Crystal, Space group, Method, Remark, net magnetization [μ_B/atom]
BaSm2O4, Pnma, HSE, 4f moments left out, 0.00
HgSc2S4, Fd-3m, r²SCAN, -, 0.00